Compound & Space group & System & Method & Remark & net magnetic moment μ [Bohr magnetons per atom] & experimental value \\
\hline
TaLiB$_{3}$ & R$\bar{3}$m, #166 & - & r2SCAN meta-GGA & - & 0.0 & - \\
GdBaLiS$_{3}$ & Cmcm, #63 & - & r2SCAN meta-GGA & - & 0.0 & - \\
Fe$_{3}$Se$_{3}$S & R$\bar{3}$m, #166 & - & GGA-PBEsol & doubtful & 0.0 & - \\
CrZr$_{5}$N$_{6}$ & C2/m, #12 & - & GGA-PBEsol & not the ground state & 0.2 & - \\
MnMg$_{30}$SrO$_{32}$ & P4/mmm, #123 & - & r2SCAN+U & - & 0.1 & - \\
ZrMgCu$_{2}$S$_{4}$ & I$\bar{4}$, #82 & - & r2SCAN meta-GGA & - & 0.0 & - \\
MoNbB$_{3}$ & Cmcm, #63 & - & r2SCAN meta-GGA & - & 0.0 & - \\
Au$_{4}$V & C2/m, #12 & +2% (100) biaxial strain & DFT-LDA & - & 0.0 & unstrained Au4V (I4/m): saturation moment per atom = 0.2 μB (0 K, approximate value, ordered alloy) \\
TiWAl10 & P312 & +1% biaxial strain in the (0001) plane & SCAN+rVV10 & doubtful & 0.1 & - \\
Co$_{8}$Fe$_{2}$WNb & P$\bar{4}$m2, #115 & - & r2SCAN meta-GGA & - & 1.4 & - \\
B2 GaRu & - & - & vdW-DF2 & - & 0.0 & - \\
Eu6In2NH & Fm-3m & - & r2SCAN+rVV10 & - & 0.0 & - \\
Co3TeO8 & P1 & - & r2SCAN+U & - & 0.1 & - \\
PbHgDy & F$\bar{4}$3m, #216 & - & MS-B86bl & - & 1.5 & - \\
Pu$_{3}$ScK$_{4}$S$_{8}$ & R$\bar{3}$m, #166 & - & r2SCAN+rVV10 & - & 0.9 & - \\
Fe$_{2}$LaBa$_{2}$O$_{7}$ & I4/mmm, #139 & - & r2SCAN+U & - & 0.8 & - \\